Formula; Space group; Theory; Conventional cell volume (Z = 4) [Å³]
Pd2Ga; I4/mcm; PET-MAD-S 1.6 (machine-learned potential); 179.5